| formula | space group | case | theory | remark | valence band maximum below the vacuum level [eV] | observed |
|---|---|---|---|---|---|---|
| Cs2Te (cesium telluride) | Fm-3m | (111) surface plane | r2SCAN+rVV10 | - | 3.13 | Cs2Te (Pnma): surface ionisation energy 3.5 eV (photoemission threshold) |
| (010) BiSb3Se6 surface | P2_1/m | 8.0 Å slab | hybrid DFT (HSE06) | - | 5.64 | - |
| SiO2 (silica) | C2/m | (010) surface plane, O termination above 2 Si, from the bulk band edges | DFT (r2SCAN) | - | 8.59 | SiO2 (amorphous): surface ionisation energy 9.4 eV |
| (0001) RhZnF6 surface | R-3 | half a layer of Zn termination above 3 F, from the bulk band edges | DFT (r2SCAN) | - | 8.61 | - |
| Cd3HgZnS5 | R3m | (11-20) surface, 4.1 Å film | hybrid DFT (HSE06) | - | 6.49 | - |
| (31-42) Sc7NiBr12 surface | R-3 | Sc termination above NiSc5Br12, from the bulk band edges | r2SCAN+rVV10 | - | 3.70 | - |
| (10-11) VKCs2F6 surface | R-3m | half a layer of K termination above Cs, from the bulk band edges | r2SCAN+U | - | 2.80 | - |
| (110) AlIn2As3 surface | C222_1 | 5.6 Å slab | hybrid DFT (HSE06) | doubtful: the cells may differ in a second way, such as a distortion that only some of them made, so their differences needn't come from the stated change | 4.74 | - |
| (0001) ScSiS3 surface | R-3 | - | DFT (r2SCAN) | - | 6.53 | - |
| (101) tetragonal AuCsI3 perovskite surface | - | half a layer of Cs termination above 2 I, from the bulk band edges | hybrid DFT (HSE06) | - | 5.96 | - |
| (010) Cu2GeO3 surface | Cc | O termination above Cu, from the bulk band edges | hybrid DFT (HSE06) | - | 5.85 | - |
| In4GeSb2Te | I-42m | (101) surface, ending in half a plane of Te over In, from the bulk band edges | hybrid DFT (HSE06) | - | 5.06 | - |
| Sr3Sc2O5Te | P4/mmm | (102) surface, ending in half a plane of Sr over O, from the bulk band edges | hybrid DFT (HSE06) | - | 3.58 | - |
| CuAuRb2Te2 | - | (100) slab, around 8 Å in thickness, indices relative to the ordered structure's axes, outermost Rb exchanged for Cs | DFT-PBEsol | - | 3.16 | - |
| alpha-Zr2O(PO4)2 | C2/m | (001) surface, ending in ZrO3 over OP, from the bulk band edges | DFT (r2SCAN) | - | 6.72 | - |
| (110) Sn2Au3Si3P6 surface | I-43m | - | DFT (r2SCAN) | - | 5.03 | - |
| (111) double perovskite ReBa2NaO6 surface | - | half a layer of Na termination above Ba, from the bulk band edges | DFT (r2SCAN) | - | 3.99 | - |
| MgBaAsF | - | (100) slab, around 11 Å in thickness, indices relative to the ordered structure's axes, outermost As exchanged for P | HLE16 | - | 4.28 | - |
| AlGaSeS | P3m1 | 2D sheet, 1 monolayer | DFT (LDA) | doubtful | 5.53 | - |
| (120) ordered Ba0.8Sr0.2F2 surface | I4/m | Ba4SrF10 termination above Ba4SrF10, from the bulk band edges | DFT (r2SCAN) | - | 7.18 | - |
| (010) CaGe2O5 surface | Pbam | half a layer of Ge2O2 termination above O, from the bulk band edges | DFT (r2SCAN) | - | 8.37 | - |
| (100) Sb2SiO5 surface | P2_1/c | - | DFT (r2SCAN) | - | 5.47 | - |
| InGaF6 | R-3 | (11-20) surface, 12.9 Å film | hybrid DFT (HSE06) | - | 11.44 | - |
| C9H9ClCuN5 | P-1 | (100) surface, ending in H (out of CNH) over C (out of CH), 2 H (out of C2H3), C2H (out of C2H3), H (out of CH), C, CN (out of CNH) and N, from the bulk band edges | r2SCAN+rVV10 | - | 4.90 | - |